Computed values

monoclinic VTaO4 (No. 4); MACE-MPA-0 (machine-learned potential); cell volume V (12 atoms) 128.4 Å³; volume per atom 10.70 Å³
trigonal CuNiSe2 (No. 156); DFT-PBEsol; cell volume V (4 atoms) 77.23 Å³; volume per atom 19.31 Å³
monoclinic Cs3ScPu2Se6 (No. 12); r2SCAN+rVV10; cell volume V (24 atoms) 769.2 Å³
tetragonal MoNi3Al2 (No. 123); PET-OMat-S (machine-learned potential); cell volume V 74.25 Å³; number of formula units Z 1
monoclinic Nb4MoW3B4 (No. 8); DFT-PBEsol; cell volume V 304.6 Å³; number of formula units Z 2; volume per atom 12.69 Å³
tetragonal CsKHgO2 (No. 107); LAK; cell volume V 258.7 Å³; number of formula units Z 2
rhombohedral V2TiZr2N5 (No. 160); DFT-r2SCAN; cell volume V (hexagonal axes, 30 atoms) 306.2 Å³; volume per atom 10.21 Å³
Li2WSiN4 (I-4); DFT-r2SCAN; cell volume V (Z = 2) 182.2 Å³
triclinic SnGe4Si2 (No. 2); DFT-r2SCAN; cell volume V (28 atoms) 656.9 Å³
orthorhombic LaRhGe (No. 62); DFT (LDA); cell volume V 230.5 Å³; number of atoms in the cell 12; volume per atom 19.21 Å³
monoclinic C8H18As2O4 (No. 12); r2SCAN+rVV10; cell volume V (64 atoms) 661.8 Å³; volume per atom 10.34 Å³
BaCuGe3 (I4mm); DFT-r2SCAN; cell volume V (Z = 2) 211.9 Å³
zinc-blende CdS (F-43m); PBE+D3(BJ); cell volume V (8 atoms) 201.2 Å³
rhombohedral Sn3CuPd2 (No. 167); WC; cell volume V (hexagonal axes, Z = 6) 708.6 Å³; volume per atom 19.68 Å³
monoclinic YScO2(O2) (No. 8); DFT-r2SCAN; cell volume V 140.6 Å³; number of atoms in the cell 12
trigonal ZnSnCl6 (No. 149); MACE-MPA-0 (machine-learned potential); cell volume V (8 atoms) 191.2 Å³
BN (Immm); r2SCAN+rVV10; cell volume V (24 atoms) 166.3 Å³
monoclinic CrMo3B4 (No. 8); PET-OMat-S (machine-learned potential); cell volume V 159.0 Å³; number of atoms in the cell 16
InGa3AlP5 (R3m); GFN1-xTB (tight binding); cell volume V (hexagonal axes) 683.8 Å³; number of formula units Z 3; volume per atom 22.79 Å³
monoclinic Tl8Se3Br2 (No. 12); r2SCAN+rVV10; cell volume V (26 atoms) 870.2 Å³; volume per atom 33.47 Å³
rhombohedral YFe3 (No. 166); DFT-PBE; cell volume V (hexagonal axes, 36 atoms) 544.2 Å³
orthorhombic FeCo2B (No. 62); DFT-r2SCAN; cell volume V (16 atoms) 152.0 Å³; volume per atom 9.500 Å³
RaAgSF (P4/nmm); DFT-PBEsol; cell volume V 171.3 Å³; number of atoms in the cell 8
hexagonal Rb6MnP4 (No. 186); r2SCAN+rVV10; cell volume V (Z = 2) 741.6 Å³; volume per atom 33.71 Å³
tetragonal VTaC2 (No. 123); optB86b-vdW; cell volume V (4 atoms) 40.79 Å³
orthorhombic Co4Ni3Rh9Al8 (No. 51); DFT-r2SCAN; cell volume V (Z = 2) 601.0 Å³
cubic LiAgSe (No. 216); DFT-r2SCAN; cell volume V (12 atoms) 240.2 Å³
trigonal Fe2Si3 (No. 164); DFT-r2SCAN; cell volume V (5 atoms) 58.15 Å³
orthorhombic Co3Ga2Ge (No. 65); DFT-r2SCAN; cell volume V (12 atoms) 140.5 Å³; volume per atom 11.71 Å³
orthorhombic YbI2 (No. 62); DFT-HSE06; cell volume V 479.9 Å³; number of atoms in the cell 12
monoclinic Fe4VO8 (No. 12); r2SCAN+U; cell volume V (Z = 2) 285.7 Å³
orthorhombic CsMnZrF7 (No. 63); PBE+U; cell volume V 658.0 Å³; number of atoms in the cell 40